DFT results

Within r2SCAN meta-GGA, Cu$_{2}$TiGa [No. 216] is found to have a reflectance at a wavelength of 450 nm of 35 %, a reflectance at a wavelength of 550 nm of 41 %, a reflectance at a wavelength of 633 nm of 40 % and a reflectance at a wavelength of 650 nm of 41 %. Within r2SCAN meta-GGA, RhO(OH) [No. 31] (T = 300 K) is found to have a grain-interior phonon thermal conductivity parallel to a at 100 nm grain size of 63 W m⁻¹ K⁻¹, a phonon thermal conductivity in the b direction inside one 100 nm grain of 34 W m⁻¹ K⁻¹ and a phonon thermal conductivity in the c direction inside one 100 nm grain of 32 W m⁻¹ K⁻¹. NaLa2PtO6 [P21/c] was studied in r2SCAN meta-GGA, where its total DOS at the Fermi energy calculated with SOC equals 0.31 per eV per atom and its cohesive energy per atom with spin-orbit coupling (SOC) equals 5.52 eV atom⁻¹. Within HSE06+SOC, Y$_{3}$In$_{3}$HfSe$_{8}$ [No. 166] is found to have an intrinsic thermopower at 300 K with a scattering rate proportional to the density of states of 939 μV K⁻¹, an intrinsic thermopower at 600 K with a scattering rate proportional to the density of states of 499 μV K⁻¹ and an intrinsic thermopower at 900 K with a scattering rate proportional to the density of states of 349 μV K⁻¹. Within r2SCAN meta-GGA, Y$_{3}$Co$_{3}$Ni [No. 63] is found to have an yttrium 4d density of states at the Fermi energy per eV per yttrium atom of 0.50, a cobalt 3d density of states at the Fermi energy per eV per cobalt atom of 0.56 and a nickel 3d density of states at the Fermi energy per eV per nickel atom of 0.87. MgInAlO$_{4}$ [No. 91] (T = 600 K) was studied in r2SCAN meta-GGA, where its 50% thermal conductivity accumulation frequency equals 75 cm^-1 and its 90% thermal conductivity accumulation frequency equals 219 cm^-1. SrCaYAgSe$_{4}$ [No. 10] was studied in r2SCAN meta-GGA, where its calculated band gap E$_{g}$ equals 1.29 eV. Within r2SCAN+SOC, holes in MgInAlF6 [P312] is found to have a Seebeck coefficient at 300 K and a carrier concentration of 1e+18 cm⁻³ of 618 μV K⁻¹, a Seebeck coefficient at 300 K and a carrier concentration of 1e+19 cm⁻³ of 421 μV K⁻¹, a Seebeck coefficient at 300 K and a carrier concentration of 1e+20 cm⁻³ of 230 μV K⁻¹ and a Seebeck coefficient at 300 K and a carrier concentration of 1e+21 cm⁻³ of 86 μV K⁻¹.